Simulation summary

- CoSc2O in R-3m: PBEsol+DMFT electronic heat capacity coefficient γ 8.536 mJ/(mol K²)
- tetragonal TaNb2Au3 in No. 123: PBEsol+DMFT electronic heat capacity coefficient γ 12.714 mJ/(mol K²)